Calculated properties

Crystal  Space group  System  Method  Remark  Result
MnGa3  P42/mnm  neutral Mn vacancy, Mn-rich  r²SCAN  -  formation energy of the unrelaxed defect 1.86 eV; ΔM_net 1.4 μ_B
TaN(11-20) [P-62m]/SrTiO3(100) [Pm-3m] stack  -  -  r2SCAN+rVV10 with HSE06 band edges  this method failed a lab check: a barrier's change between two metals on one substrate  electron barrier height 0.308 eV; hole barrier height 3.03 eV
La3AcCu2O8  P4mm, #99  -  r2SCAN+U  -  actinium electric field gradient (Vzz) -18.4 ×10²¹ V/m²; Ac quadrupolar asymmetry parameter ηQ 0.00
WRu3  P63/mmc  -  PBEsol with spin–orbit coupling  -  ωp 5.4 eV; root mean square electron velocity on the Fermi surface 0.38 ×10⁶ m/s; Allen–Dynes logarithmically averaged phonon energy 19 meV; Allen–Dynes root-mean-square phonon frequency ω2 21 meV; λ⟨ω²⟩ 310 meV²; median phonon energy weighted by α²F(ω)/ω 20 meV